1. V3Ag [Pm-3m], at 7.5 GPa: DFT (PBEsol) density of electronic states g(E) within roughly 0.2 eV on either side of the Fermi level 1.578 states/eV per atom, average band velocity magnitude at EF 2.537 10⁵ m/s